PBE gives tetragonal TaAs (I4_1md) a volume of the unit cell (Z = 4) of 141.1 Å³ and a volume per atom of 17.64 Å³. r2SCAN gives cubic Cd2RuSc (Fm-3m) a volume of the unit cell (16 atoms) of 291.1 Å³. r2SCAN gives langasite-type TaGa3Ca3Si2O14 a volume of the unit cell (Z = 1) of 283.4 Å³. r2SCAN gives hexagonal V5Si3N (P6_3/mcm) a volume of the unit cell (18 atoms) of 212.2 Å³.